Simulation summary

- Li2AgMnBr6 (P1): r2SCAN+U+rVV10 E_hull 34 meV per atom, total DOS at the Fermi energy 0.19 per eV per atom, bare electronic specific heat coefficient γ 4.5 mJ/(mol K²), crystal density 4.50 g/cc
- MoRu3 (P-6m2): r2SCAN meta-GGA E_hull 108 meV per atom, atomisation energy per atom 6.07 eV per atom, total DOS at the Fermi energy 0.97 per eV per atom, bare electronic specific heat coefficient γ 9.12 mJ/(mol K²), crystal density 11.82 g/cc
- Ta2Fe3Si (P6_3/mmc): r2SCAN meta-GGA E_hull 0.0 meV per atom, atomisation energy per atom 6.14 eV per atom, total DOS at the Fermi energy 0.98 per eV per atom, bare electronic specific heat coefficient γ 13.86 mJ/(mol K²), crystal density 11.71 g/cc, formation energy with SOC -0.377 eV per atom
- LaY5Ag4 (P4/mmm): r2SCAN meta-GGA E_hull 19 meV per atom, atomisation energy per atom 3.84 eV per atom, total DOS at the Fermi energy 0.80 per eV per atom, bare electronic specific heat coefficient γ 18.8 mJ/(mol K²), crystal density 6.43 g/cc
- MgAg4Sb2 (R-3m): r2SCAN meta-GGA E_hull 87 meV per atom, atomisation energy per atom 2.65 eV per atom, total DOS at the Fermi energy 0.21 per eV per atom, bare electronic specific heat coefficient γ 3.50 mJ/(mol K²), crystal density 7.90 g/cc, formation energy with SOC -0.035 eV per atom
- Ce2SI2 (R-3m): r2SCAN+rVV10 E_hull 0.0 meV per atom, atomisation energy per atom 4.83 eV per atom, total DOS at the Fermi energy 0.39 per eV per atom, bare electronic specific heat coefficient γ 4.65 mJ/(mol K²), crystal density 5.70 g/cc, formation energy with SOC -1.881 eV per atom
- ScTi2Ta (P4/mmm): r2SCAN meta-GGA E_hull 102 meV per atom, atomisation energy per atom 5.24 eV per atom, total DOS at the Fermi energy 1.10 per eV per atom, bare electronic specific heat coefficient γ 10.40 mJ/(mol K²), crystal density 6.86 g/cc, formation energy with SOC 0.098 eV per atom
- Pt2AuZn (P4/mmm): r2SCAN meta-GGA E_hull 34 meV per atom, atomisation energy per atom 4.37 eV per atom, total DOS at the Fermi energy 0.35 per eV per atom, bare electronic specific heat coefficient γ 3.32 mJ/(mol K²), crystal density 17.76 g/cc, formation energy with SOC -0.284 eV per atom
- Ca4IrGa (C2/c): r2SCAN meta-GGA E_hull 26 meV per atom, atomisation energy per atom 3.43 eV per atom, total DOS at the Fermi energy 0.37 per eV per atom, bare electronic specific heat coefficient γ 5.22 mJ/(mol K²), crystal density 4.13 g/cc, formation energy with SOC -0.372 eV per atom
- Sc6CoTe2 (P-62m): r2SCAN meta-GGA E_hull 0.0 meV per atom, atomisation energy per atom 4.41 eV per atom, total DOS at the Fermi energy 0.68 per eV per atom, bare electronic specific heat coefficient γ 14.49 mJ/(mol K²), crystal density 4.96 g/cc, formation energy with SOC -0.688 eV per atom
- Sc5AgAu4 (P4/mmm): r2SCAN meta-GGA E_hull 11 meV per atom, atomisation energy per atom 4.41 eV per atom, total DOS at the Fermi energy 0.61 per eV per atom, bare electronic specific heat coefficient γ 14.3 mJ/(mol K²), crystal density 9.55 g/cc, formation energy with SOC -0.769 eV per atom
- La2CoIr4P3 (P-4m2): r2SCAN meta-GGA E_hull 65 meV per atom, atomisation energy per atom 6.08 eV per atom, total DOS at the Fermi energy 0.44 per eV per atom, bare electronic specific heat coefficient γ 10.3 mJ/(mol K²), crystal density 11.72 g/cc, formation energy with SOC -0.945 eV per atom
- 6R-CaGe2 (R-3m): r2SCAN meta-GGA E_hull 0.0 meV per atom, atomisation energy per atom 3.84 eV per atom, total DOS at the Fermi energy 0.11 per eV per atom, bare electronic specific heat coefficient γ 0.78 mJ/(mol K²), crystal density 4.39 g/cc
- ZrTa2Se6 (C2/m): r2SCAN+rVV10 E_hull 41 meV per atom, atomisation energy per atom 5.43 eV per atom, total DOS at the Fermi energy 0.47 per eV per atom, bare electronic specific heat coefficient γ 9.99 mJ/(mol K²), crystal density 7.39 g/cc, formation energy with SOC -1.106 eV per atom
- BaAu2SnBi (I-4m2): r2SCAN+rVV10 E_hull 68 meV per atom, atomisation energy per atom 3.73 eV per atom, total DOS at the Fermi energy 0.36 per eV per atom, bare electronic specific heat coefficient γ 4.25 mJ/(mol K²), crystal density 10.44 g/cc, formation energy with SOC -0.552 eV per atom
- LaPdCuZn (R3m): r2SCAN meta-GGA E_hull 44 meV per atom, atomisation energy per atom 3.85 eV per atom, total DOS at the Fermi energy 0.56 per eV per atom, bare electronic specific heat coefficient γ 5.32 mJ/(mol K²), crystal density 7.75 g/cc